monoclinic Ag1 Mg1 Te3 Y1 [P2_1/m, No. 11] / r2SCAN / r²SCAN bandgap excluding SOC: 0.78 eV
triclinic Cl4 Mo1 O1 [P-1, No. 2] / r2SCAN / r²SCAN bandgap excluding SOC: 1.57 eV
tetragonal O2 Si1 [I4/mmm, No. 139] / r2SCAN / r²SCAN bandgap excluding SOC: 6.26 eV; vs experimental value: O2 Si1 (phase not stated): band gap = 8.8 eV
orthorhombic Bi1 O6 Y3 [Cmc2_1, No. 36] / r2SCAN / r²SCAN bandgap excluding SOC: 2.14 eV